Computed values

Calculations on Cr3Rh4 in I4/mmm (-1.5% biaxial strain in the (001) plane) with r2SCAN yield a lattice constant a of 2.599 Å, a lattice constant c of 26.14 Å, a density of 10.68 g/cm³, a mean distance to the nearest neighbour of 2.544 Å, a shortest distance from Rh to its first shell of neighbours of 2.543 Å and a longest distance from Rh to its first shell of neighbours of 2.790 Å. With r2SCAN+rVV10, we obtain for Fm-3m Ag(110) on Cmcm KCuO2(010) a shortest distance across of 2.21 Å and an interface dipole of 2.19 eV. Calculations on Li2FeW2O8 in P-1 with r2SCAN+U shifted to the HSE06 gap yield a computed onset above band gap of 0.18 eV, an onset of direct absorption at 10 per μm of 4.20 eV, a direct absorption at 589 nm of 0.00 per μm and an efficiency of an ideal solar cell 0.5 μm thick by direct absorption of 6.4 %. With r2SCAN, we obtain for K2Zn3RuF12 in R-3m a volume of 15.6 Å³/atom. Calculations on Al9P in Pm with r2SCAN yield a volume of 17.6 Å³/atom. Calculations on V_As in BeZnGe2As4 in I-4 with r2SCAN with HSE06 band edges (remark: further charges may be stable) yield a unpaired electrons (charge 0) of 1 and a unpaired electrons (charge -1) of 0.00. With r2SCAN, we obtain for NiRh4ZnIn2 in P4/mmm a plasma frequency of 4.25 eV, a rms Fermi velocity of 5.06 ×10⁵ m/s, a resistivity times mean free path of 19.2 ×10⁻¹⁶ Ω m², a lowest plasma frequency of 4.15 eV, a highest plasma frequency of 4.30 eV and a resistivity times mean free path along best axis of 18.3 ×10⁻¹⁶ Ω m². With r2SCAN, we obtain for Rb2H2Cl3F in Fmm2 an electron mass (along a) of 0.47 m_e, an electron mass (along b) of 0.48 m_e and an electron mass (along c) of 0.48 m_e. With PBEsol+DMFT at 600 K with U = 4.9 eV, we obtain for BaFeO2 in P3121 (u: 4.9, double counting: following, bands: pbesol, kelvin: 600) a magnetic ions' share of the states at the poorer edge of the gap by DMFT, taken as 0 if there is no gap or a wide band sets it of 51 %. With r2SCAN, we obtain for elpasolite Rb2NaScF6 a mean Bader charge (Rb) of 0.91 e, a mean Bader charge (Na) of 0.90 e, a mean Bader charge (Sc) of 2.22 e and a mean Bader charge (F) of -0.82 e. Calculations on Na4OsH6 in R-3c (at 300 K) with r2SCAN yield an isotopically pure lattice thermal conductivity of 3.1 W/(m K), a lattice thermal conductivity in 100 nm grains of 2.4 W/(m K) and an isochoric heat capacity of 1.99 MJ/(m³ K). Calculations on YbHfRh2 in P4/mmm with r2SCAN yield an interband ε2 (0.5 eV) of 86, an interband ε2 (0.75 eV) of 55, an interband ε2 (1 eV) of 33, an interband ε2 (1.25 eV) of 24, an interband ε2 (1.5 eV) of 18 and an interband ε2 (2 eV) of 13. With r2SCAN, we obtain for MoSi2-type Au2Al in I4/mmm (+0.5% biaxial strain in the (001) plane) a density of states within about 0.2 eV of the Fermi level of 0.230 states/eV per atom, a mean Fermi velocity of 12.16 10⁵ m/s, an energy relative to the unstrained cell of 0.393 meV/atom and a mean in-plane stress, positive in tension of 0.697 GPa. With SOGGA, we obtain for TaNbAsP in Pc a shear modulus (Hill average) of 112.8 GPa, a Young's modulus (Hill average) of 285.6 GPa, a Poisson's ratio (Hill average) of 0.266, a longitudinal speed of sound in a polycrystal of 6.019 km/s, a transverse speed of sound in a polycrystal of 3.399 km/s and an elastic Debye temperature of 445.3 K. With PET-OMat-S (machine-learned potential), we obtain for As2Te5 in Fdd2 a formation energy of 0.07 eV/atom. With r2SCAN, we obtain for ScZrAu2Ga2 in P-6m2 a resistivity times mean free path along worst axis of 22.9 ×10⁻¹⁶ Ω m². With r2SCAN+rVV10, we obtain for Cs3U3SnS8 in R-3m a net magnetic moment of 0.47 μB/atom. Calculations on Mg16AgAl12 in Cm with r2SCAN yield a bulk modulus of 55 GPa. With r2SCAN, we obtain for LaCo6Si6 in P6/mmm a colour CIELAB (L*) of 70, a colour CIELAB (a*) of -3, a colour CIELAB (b*) of -4 and a colour CIELAB (C*) of 5. Calculations on AlBAs2 in Pmn2_1 with r2SCAN yield a highest zone-centre vibration of the computed cell of 607.1 cm⁻¹. With MACE-MPA-0+D3(BJ) (machine-learned potential), we obtain for β-GaS in P63/mmc (-0.75% uniaxial strain along [0001]) an energy relative to the unstrained cell of 0.119 meV/atom and a uniaxial stress, positive in tension of -0.247 GPa. With r2SCAN+rVV10, we obtain for Rb2CuCl7 in I4/mmm a mean electron effective mass of 0.54 m_e. With r2SCAN+rVV10, we obtain for Rb3Ag2CdCl9 in P-3m1 a width of hyperbolic range of 0.00 eV and a mean interband ε2 from 800 to 2500 nm of 7.0. With r2SCAN, we obtain for Mg2PtAu in P4/mmm a field gradient Vzz (Mg) of -0.78 ×10²¹ V/m², a field gradient's asymmetry (Mg) of 0.59, a quadrupole coupling size (Mg) of 3.74 MHz and a highest NQR line (Mg) of 1.06 MHz.